DFT results

MgSn3 in P63/mmc
functional: r2SCAN
hyperbolic window width: 0.00 eV
average interband contribution to Im(ε) in the 800–2500 nm range: 89

SrSnO3–Ba0.5Sr0.5ZrO3 heterointerface on SrSnO3(001)
functional: a dielectric-dependent hybrid with spin–orbit coupling
remark: this method failed a lab check: barrier for electrons
conduction band step from SrSnO3 to Ba0.5Sr0.5ZrO3: 1.52 eV